SrTiN₂ (P4/nmm) | r²SCAN | Sr RMS displacement per axis at 298 K 0.082 angstrom | Ti RMS displacement per axis at 298 K 0.059 angstrom | N RMS displacement per axis at 298 K 0.083 angstrom
Na₂PtO₂ (Immm) | r²SCAN | Na RMS displacement per axis at 298 K 0.109 angstrom | Pt RMS displacement per axis at 298 K 0.076 angstrom | O RMS displacement per axis at 298 K 0.091 angstrom
zinc selenite (P2₁/c) | r²SCAN | Zn RMS displacement per axis at 298 K 0.106 angstrom | Se RMS displacement per axis at 298 K 0.099 angstrom | O RMS displacement per axis at 298 K 0.120 angstrom
AlN (P42/mnm) | r²SCAN | Al RMS displacement per axis at 298 K 0.057 angstrom | N RMS displacement per axis at 298 K 0.060 angstrom
TlNdTe₂ (R3̄m) | r²SCAN+rVV10 | Tl RMS displacement per axis at 298 K 0.150 angstrom | Nd RMS displacement per axis at 298 K 0.101 angstrom | Te RMS displacement per axis at 298 K 0.104 angstrom
ZrTeO5 (C2/c) | r²SCAN | Zr RMS displacement per axis at 298 K 0.057 angstrom | Te RMS displacement per axis at 298 K 0.047 angstrom | O RMS displacement per axis at 298 K 0.084 angstrom
chromium monogermanide (P2₁3) | r²SCAN | Cr RMS displacement per axis at 298 K 0.078 angstrom | Ge RMS displacement per axis at 298 K 0.083 angstrom
wurtzite beryllium monoxide (P6₃mc) | r²SCAN | Be RMS displacement per axis at 298 K 0.063 angstrom | O RMS displacement per axis at 298 K 0.055 angstrom